{"compound": "PbSbO₂Cl", "space_group": "#63", "method": "HSE06 hybrid DFT", "electronic permittivity": 4.99, "refractive index": 2.23, "birefringence": 0.103, "reflectance below the gap": 0.146, "electronic polarisability [Å³ per formula unit]": 12.9, "experimental value": "refractive index = 2.35 (nadorite, at 589 nm)"}
{"compound": "Ge2AsS2", "space_group": "C2/m", "method": "HSE06+SOC", "undoped Seebeck coefficient with scattering by density of states (300 K) [μV/K]": 2, "undoped Seebeck coefficient with scattering by density of states (600 K) [μV/K]": 4, "undoped Seebeck coefficient with scattering by density of states (900 K) [μV/K]": 5}
{"compound": "PtRh₃Te₈", "space_group": "#164", "method": "r2SCAN meta-GGA", "shear modulus [GPa]": 22, "Young's modulus [GPa]": 57}
{"compound": "IrSbS₄", "space_group": "#12", "method": "HSE06+SOC", "undoped conductivity over relaxation time (900 K) [×10¹⁸ per Ω m s]": 0.00023}
{"compound": "Sr₂BN₂Br", "space_group": "#166", "system": "temperature: 600 K", "method": "r2SCAN meta-GGA", "isochoric heat capacity [MJ/(m³ K)]": 1.73}
{"compound": "Fe2PdAl2B2", "space_group": "Cmmm", "method": "r2SCAN meta-GGA", "log moment slope with log volume": 0.95, "hydrostatic bulk modulus [GPa]": 199}
{"compound": "Pd₂OF₂", "space_group": "#141", "method": "r2SCAN shifted to the HSE06 gap", "refractive index at 589 nm (across c)": 2.04, "refractive index at 589 nm (along c)": 2.36}
{"compound": "Ba₄As₂O(001) grown on Ge₄As₂Te₇(0001)", "method": "r2SCAN+rVV10", "work of separation [J/m²]": 0.485, "shortest distance across [Å]": 3.53, "interface dipole [eV]": -0.743}
{"compound": "Ti2TaSn", "space_group": "Ama2", "method": "HSE06 hybrid DFT", "computed band gap [eV]": 0.00}
{"compound": "WC-type HfS", "space_group": "#187", "method": "MS1", "volume [Å³/atom]": 16.9}
{"compound": "FrRb₂Au₃", "space_group": "#123", "method": "r2SCAN meta-GGA", "distance to the next valence band [eV]": 1.00}
{"compound": "RbAgHfTeSe₂", "space_group": "#11", "method": "r2SCAN+rVV10", "formation energy [eV/atom]": -1.16}